Simulation summary

We ran Boltzmann equation in r²SCAN+U on Mg$_2$VO$_3$ in C2/m, no. 12 and found that its average phonon linewidth-to-frequency ratio at 300 K from the Boltzmann transport equation with r2SCAN+U is 0.65 %.